Calculated properties

We ran r²SCAN+rVV10 shifted to the HSE06 gap on C18H19N [C2] and found that its principal refractive index at 589 nm (3° from a) is 1.62, its refractive index at 589 nm for light polarized along b is 1.83 and its RI at 589 nm (close to the ab-plane normal) is 2.02.
When GaIn3As4 [P3m1] is calculated with PBEsol (remark: without LO-TO splitting), the highest optical phonon frequency at Γ is 244 1/cm.
When ZnPdYSi2 [I-4m2] is calculated with PBEsol, the in-plane ρ0 × λ (⊥ c) is 20.02 10⁻¹⁶ Ω m², the out-of-plane (c-axis) ρλ product is 21.66 10⁻¹⁶ Ω m², the polycrystalline Poisson's ratio ν (Hill average) is 0.265, the longitudinal wave speed cL in a polycrystal is 5.893 km s⁻¹, the polycrystalline transverse sound velocity is 3.331 km s⁻¹ and the elastic Debye temperature θD is 433.9 K.
We ran r2SCAN on ZrHfEuRaO6 [F-43m] and found that its calculated bandgap energy is 0.77 eV.
When AuSi4Sb2 [C2/m] (-2% biaxial strain in the (001) plane) is calculated with HISS, the density of states N(E) averaged over approximately EF ± 0.2 eV is 0.201 states/eV per atom, the total energy per atom referenced to zero strain is 9.510 meV per atom and the average in-plane normal stress (+ tensile, − compressive) is -3.737 GPa.
We ran Boltzmann equation in r²SCAN+rVV10, with V's mass set to 181 on sulvanite-type VCu3Te4 (temperature: 300, mass of: V, mass: 181.0) and found that its share of κ_lat due to interband phonon tunnelling at 300 K (r2SCAN, Boltzmann equation, mass substitution on one element) is 1.00 %, its Γ_4ph/Γ_total of heat-carrying phonons at 300 K (r2SCAN, BTE, mass of one element changed) is 9.0 %, its phonon mean free path at 50% cumulative lattice thermal conductivity at 300 K (BTE, r2SCAN, one element's mass changed) is 90.5 nm, its a-axis lattice thermal conductivity κ_lat at 300 K with mass substitution on one element (r2SCAN, phonon BTE) is 5.78 W/m·K, its κL along b at 300 K (r2SCAN, phonon BTE, modified mass for one element) is 5.78 W/m·K and its r²SCAN Boltzmann transport lattice thermal conductivity κ_lat along c at 300 K with an artificial mass for one element is 5.78 W/m·K.
We ran r2SCAN on CoIr [Pmmn] and found that its density of states at the Fermi energy is 0.79 per eV per atom.
When CoMnO3 [R-3] is calculated with r2SCAN, the heat of formation is -1.75 eV per atom.
When C15H14N2O2 [Pc] is calculated with r²SCAN+rVV10, the mean Bader charge on carbon atoms is 0.24 e, the mean Bader charge on hydrogen atoms is 0.10 e, the mean Bader charge on oxygen atoms is -1.21 e and the mean Bader charge on nitrogen atoms is -1.32 e.
We ran AMSET without the carriers' screening of phonons (r²SCAN's bands fitted to HSE06's, with spin-orbit coupling) on stannite ZnCu2SiTe4 [I-42m] (temperature: 600, bands: hse06, carriers: holes, doping: 19) and found that its μh (AMSET, 600 K) is 127 cm² V⁻¹ s⁻¹, its μh (AMSET, 600 K, second-best axis) is 122 cm² V⁻¹ s⁻¹, its polar optical phonon (POP) fraction of intrinsic hole scattering at 600 K is 89 %, its 1/τ_POP (holes, pure crystal, 600 K) is 28.1 per ps, its hole drift mobility μ computed using AMSET at a carrier density of 10¹⁹ cm⁻³ and 600 K is 88 cm² V⁻¹ s⁻¹ and its σ (p = 10¹⁹ cm⁻³, 600 K, AMSET) is 141 S/cm.
When Fm-3m TaN(100) on P63/mmc Zr(10-11) is calculated with r²SCAN+rVV10, the interface separation energy is 3.84 J m⁻², the shortest interfacial contact distance is 2.21 Å and the junction contact potential is -0.808 eV.
When half-Heusler BiPdDy is calculated with r2SCAN (remark: may be too low, without LO-TO splitting), the frequency of the highest phonon mode is 146 1/cm.